DFT results

Compound; Space group; Case; Method; Remark; Calculated bandgap [eV]; observed
Sr3Ag2Zn2P4; P-3m1; -; HSE; -; 0.08; -
Fr2AmO2F4; C2/m; -; HSE; -; 3.72; -
CrV2NbN4; I-4m2; -; GGA-PBEsol; doubtful; 0.00; -
Sc2AlCrO6; R3; -; r2SCAN+U; -; 3.73; -
NaAg2BiCl6; R3; -; DD-r2SCANH; -; 5.38; -
K4CaNp3O12; Im-3m; -; r2SCAN+U; -; 2.47; -
TiGeSeTe3; Cmc21; -; HSE06+D3(BJ); -; 0.90; -
Hf3SnO8; P2; -; GW (G0W0 from r2SCAN); -; 6.05; -
AlP; P42/mnm; -; HSE; -; 2.52; AlP (zincblende, F-43m): band gap = 2.49 eV (0 K, indirect)
K2NiF4-type Sr2MnO4; -; biaxially strained by +1.2% in the (100) plane; HSE; not the ground state; 1.13; -
BaCaRu3O10; Cm; -; GGA-PBEsol; -; 0.00; -
BiSbTeSe2; R3m; -; rev-vdW-DF2; -; 0.34; BiSbTeSe2 (phase not stated): band gap = 0.3 eV (single crystal, approximate, bulk gap of topological insulator)